First-principles data

We ran HSE06 on CsKSn2O3 (C2) and found that its lowest zone-center optical phonon frequency (negative if imaginary) is 34.05 cm^-1. We ran optB88-vdW on antiperovskite Cr$_3$PtN (remark: not the ground state; doubtful) and found that its lowest zone-center optical phonon frequency (negative if imaginary) is -121.5 cm^-1. We ran PBEsol on SnCd$_2$Hg$_2$Se$_5$ (I-4m2, No. 119) and found that its lowest zone-center optical phonon frequency (negative if imaginary) is -26.14 cm^-1. When GeSn$_3$S$_7$Se (P3m1, No. 156) (at the lattice parameters of HfSn$_3$S$_7$Se) is calculated with rVV10, the lowest zone-center optical phonon frequency (negative if imaginary) is 17.05 cm^-1. We ran PET-MAD-S 1.6 (machine-learned potential) on chalcopyrite zinc silicon nitride and found that its lowest zone-center optical phonon frequency (negative if imaginary) is 187.4 cm^-1. When Ca2Cu2PAs (P-6m2) (+0.8% uniaxial strain along [1-100]) is calculated with MACE-MPA-0 (machine-learned potential), the lowest zone-center optical phonon frequency (negative if imaginary) is 83.26 cm^-1. When HfZrNbN3 (P-6m2) is calculated with PBEsol, the lowest zone-center optical phonon frequency (negative if imaginary) is 68.99 cm^-1, the phonon contribution to the basal-plane electrical resistivity at 300 K is 69.23 micro-ohm cm, the c-axis ρ$_e$-ph at 300 K is 22.15 micro-ohm cm, the total EPC strength λ is 0.530 and the electron mean free path λ (300 K) is 3.765 nm. When YMn2Ga2C (P4/mmm) (-3% uniaxial strain along [100]) is calculated with PBEsol, the lowest zone-center optical phonon frequency (negative if imaginary) is 136.6 cm^-1. When CsNa$_2$BN$_2$ (I4/mmm, No. 139) is calculated with LDA, the lowest zone-center optical phonon frequency (negative if imaginary) is 101.1 cm^-1. When TeO2 (Pmc21) is calculated with rVV10, the lowest zone-center optical phonon frequency (negative if imaginary) is -48.15 cm^-1. We ran GFN1-xTB (tight binding) on Si$_5$C (P-6m2, No. 187) (uniaxial [1-100] strain of -3%) and found that its lowest zone-center optical phonon frequency (negative if imaginary) is 59.56 cm^-1. When cadmium hafnate (CdHfO$_3$) (R-3, No. 148) (+0.8% biaxial strain parallel to (10-10)) is calculated with HSE06, the lowest zone-center optical phonon frequency (negative if imaginary) is 100.1 cm^-1. We ran r2SCAN on Nb$_2$Mn$_3$Ge (R-3m, No. 166) and found that its lowest zone-center optical phonon frequency (negative if imaginary) is 119.0 cm^-1. We ran r2SCAN on Mn$_2$BiS (R-3m, No. 166) and found that its lowest zone-center optical phonon frequency (negative if imaginary) is 91.55 cm^-1. When In$_4$GaAl$_3$As$_8$ (I-4m2, No. 119) is calculated with PET-MAD-S 1.6+D3(BJ) (machine-learned potential), the lowest zone-center optical phonon frequency (negative if imaginary) is 45.04 cm^-1, the Tr(κ$_L$)/3 at 300 K is 19.26 W m-1 K-1, the in-plane (⊥ c) lattice thermal conductivity at 300 K is 19.83 W m-1 K-1, the c-axis component of the lattice thermal conductivity tensor at 300 K is 18.10 W m-1 K-1 and the average κ$_L$ at 300 K (isotopically pure) is 19.32 W m-1 K-1. We ran rev-vdW-DF2 on Sn$_2$PtSe$_6$ (P-31m, No. 162) (-0.75% biaxial strain parallel to (0001)) and found that its lowest zone-center optical phonon frequency (negative if imaginary) is 48.92 cm^-1. When La$_2$Zn$_2$PSbO$_2$ (P4mm, No. 99) (uniaxial [100] strain of +3%) is calculated with GAM, the lowest zone-center optical phonon frequency (negative if imaginary) is 30.07 cm^-1. When Al$_5$NP$_4$ (Imm2, No. 44) is calculated with r2SCAN, the lowest zone-center optical phonon frequency (negative if imaginary) is 116.9 cm^-1, the Tr(κ$_L$)/3 at 300 K is 26.68 W m-1 K-1 and the average κ$_L$ at 300 K (isotopically pure) is 26.68 W m-1 K-1. When AgCd$_2$Ga (R3m, No. 160) (at the lattice parameters of AgZn$_2$Ga) is calculated with PBEsol, the lowest zone-center optical phonon frequency (negative if imaginary) is 78.48 cm^-1. We ran r2SCAN+D3(BJ) on EuRuAs (P4/nmm, No. 129) and found that its lowest zone-center optical phonon frequency (negative if imaginary) is 93.07 cm^-1. When Ca$_2$PbBr$_6$ (C2/m, No. 12) (+2.4% biaxial strain parallel to (001)) is calculated with HSE06+D3(BJ), the lowest zone-center optical phonon frequency (negative if imaginary) is 11.30 cm^-1. We ran PET-OMat-S (machine-learned potential) on Zr$_3$In$_2$Ga (P4/mmm, No. 123) and found that its lowest zone-center optical phonon frequency (negative if imaginary) is 70.12 cm^-1. We ran r2SCAN+D3(BJ)-ATM on CaCdZn$_2$S$_4$ (Amm2, No. 38) and found that its lowest zone-center optical phonon frequency (negative if imaginary) is 46.56 cm^-1, its average high-frequency dielectric constant is 5.021 and its static refractive index n(0) averaged over directions is 2.241. When Ag2TeS (Cmc21) is calculated with HSE06, the lowest zone-center optical phonon frequency (negative if imaginary) is 21.84 cm^-1.